Calculated properties

With DFT (r2SCAN), we obtain for a (100) slab of Au4In2SnSb (I4/mmm) (8.4 Å thick film) (remark: doubtful) a WF of 4.38 eV.